{"formula": "Mg3Fe2O7", "sg": "No. 36", "xc": "r²SCAN+U", "formation enthalpy [eV/atom]": -2.14}
{"formula": "CaZnCN", "sg": "No. 129", "xc": "r2SCAN meta-GGA", "formation enthalpy [eV/atom]": -0.32}
{"formula": "SrLaIr", "sg": "No. 11", "xc": "r2SCAN meta-GGA", "formation enthalpy [eV/atom]": -0.51}
{"formula": "CuAlSeS", "sg": "No. 8", "xc": "HSE06 hybrid DFT", "formation enthalpy [eV/atom]": -0.75}
{"formula": "Sc5CoNi2In2", "sg": "P4/mbm", "xc": "r2SCAN meta-GGA", "formation enthalpy [eV/atom]": -0.41}
{"formula": "Co2PtPdSi2", "sg": "No. 99", "xc": "SCAN", "remark": "doubtful: it includes the strain energy of another functional's geometry", "formation enthalpy [eV/atom]": -0.54}
{"formula": "Ga3Ge", "sg": "No. 225", "xc": "r2SCAN meta-GGA", "formation enthalpy [eV/atom]": 0.27}
{"formula": "C49 ZrSi2", "xc": "HSE06 hybrid DFT", "formation enthalpy [eV/atom]": -0.71, "experiment": "formation enthalpy -158.99 kJ/mol"}
{"formula": "VCo8", "sg": "No. 139", "xc": "DFT (PBEsol)", "remark": "doubtful", "formation enthalpy [eV/atom]": -0.04}
{"formula": "ScInGe", "sg": "Cmcm", "xc": "HSE06 hybrid DFT", "formation enthalpy [eV/atom]": -0.45}
{"formula": "LaGaN2", "sg": "No. 152", "xc": "HSEsol", "formation enthalpy [eV/atom]": -1.05}
{"formula": "Nb3As", "sg": "No. 223", "xc": "DFT-LDA", "formation enthalpy [eV/atom]": -0.40}